Calculated properties

When Ba2Mg3O5 [Pmmn, no. 59] is calculated with DFT-r2SCAN, the D_calc is 5.08 g/cm³, the formation energy ΔEcp relative to the most competing phases is 42 meV/atom and the cohesive energy Ec is 5.19 eV atom⁻¹. We ran DFT-r2SCAN on L12 CrPt3 [Pm-3m, no. 221] and found that its C_abs/V of a small sphere in water (400–700 nm) is 13 μm²/μm³ and its C_abs/V of a small sphere in water (700–1350 nm) is 2.7 μm²/μm³. We ran DFT-PBEsol on Hf2N2O [I4/mmm, no. 139] and found that its shear modulus (VRH average) is 43.66 GPa, its E_Hill is 120.7 GPa, its elastic stiffness coefficient c11 is 210.2 GPa, its elastic stiffness coefficient c12 is 147.2 GPa and its elastic stiffness coefficient c13 is 136.5 GPa. When MoV4W3 [Pmmm, no. 47] is calculated with DFT-r2SCAN, the reflectance dip wavelength is 410 nm and the reflectivity at the bottom of the spectral dip is 53 %. When GaO4V [I-4, no. 82] is calculated with TASK, the average electron effective mass is 2.91 m_e. When Cu2MgS2Se2Si [Fmm2, no. 42] (T/K = 300) is calculated with DFT-r2SCAN, the lattice thermal conductivity is 5.6 W/mK, the isotopically pure κph is 5.6 W/mK, the lattice thermal conductivity at a grain size of 100 nm is 2.7 W/mK, the lattice thermal diffusivity (D_lat) is 3.0 mm²/s, the ρc_v is 1.84 MJ/(m³ K) and the heat-capacity-weighted anharmonic phonon linewidth as a percentage of frequency is 2.4. When Mo7Cr [R-3m] is calculated with DFT-r2SCAN, the magnetization M is 0.00 Bohr magnetons per atom. We ran DFT-r2SCAN on Ni2PdSi [Cmcm, no. 63] and found that its mean Bader atomic volume of nickel is 11.3 Å3, its mean Bader atomic volume of palladium is 15.9 Å3 and its mean Bader atomic volume of silicon is 9.7 Å3. When Sc4RhPt3 [P4/mmm] is calculated with DFT-r2SCAN, the minimum Sc–Pt interatomic distance is 2.83 Å and the minimum Sc–Rh interatomic distance is 2.83 Å. We ran ensemble Monte Carlo (on r2SCAN's valleys corrected by HSE06) on InLiN2Zn [I2_12_12_1, no. 24] and found that its peak electron drift velocity is 3.37 10⁷ cm/s, its field required for 90% of maximum electron velocity is 44 kV/cm, its Monte Carlo electron mobility along the field is 2600 cm²/Vs and its electron v_avg from x = 0 to 50 nm under an applied field of 300 kV/cm is 4.94 10⁷ cm/s. When SbSc2Se (101) [Pnma, no. 62] (terminated by Se over Sc) is calculated with DFT-r2SCAN, the work function Φ is 3.95 eV. We ran DFT-r2SCAN on Hf5In3P [P63/mcm] and found that its ΔEf is -0.55 eV atom⁻¹.